Simulation summary

compound  space group  system  theory  remark  result
Ni0.746Co0.254  Fm-3m  randomly substituted solid solution  r2SCAN meta-GGA  -  mean sizes of spin moments in atomic spheres (Ni) 0.79 μB; mean sizes of spin moments in atomic spheres (Co) 2.00 μB
Cr0.5Ta0.5B2  P6/mmm  random alloy  r2SCAN meta-GGA  -  mean sizes of spin moments in atomic spheres (Cr) 2.28 μB
Co21Ga0.5Hf1.5B6  Fm-3m  random alloy  r2SCAN meta-GGA  -  mean sizes of spin moments in atomic spheres (Co) 1.44 μB; mean sizes of spin moments in atomic spheres (Hf) 0.19 μB; mean sizes of spin moments in atomic spheres (B) 0.09 μB
Sr3VRuO7  I4/mmm  random alloy  r²SCAN+U  -  mean sizes of spin moments in atomic spheres (Ru) 0.98 μB; mean sizes of spin moments in atomic spheres (V) 0.82 μB; mean sizes of spin moments in atomic spheres (O) 0.06 μB
Al0.25Mn0.75B2  P6/mmm  randomly substituted solid solution  r2SCAN meta-GGA  -  mean sizes of spin moments in atomic spheres (Mn) 3.03 μB
CrNbGaC  P63/mmc  random alloy  r2SCAN meta-GGA  -  mean sizes of spin moments in atomic spheres (Cr) 1.86 μB; mean sizes of spin moments in atomic spheres (Ga) 0.05 μB
Ga0.625Mo0.375P  F-43m  randomly substituted solid solution  r2SCAN meta-GGA  The cell didn't keep the structure that is given, since its atoms lie 0.36 Å (rms) from their sites, so its values are those of a distorted form  mean sizes of spin moments in atomic spheres (Mo) 0.48 μB
Zn0.733Cr0.267Te  F-43m  random alloy  r²SCAN+rVV10  -  mean sizes of spin moments in atomic spheres (Cr) 3.63 μB